Calculated properties

MnCoNi6 in P4/mmm, V_{Ni}^0 (next to 4 Mn and 8 Ni), 32 atoms per supercell by GGA-PBE → average nearest-neighbor outward relaxation at the defect site -0.022 angstrom, maximum atomic displacement in the host lattice 0.102 angstrom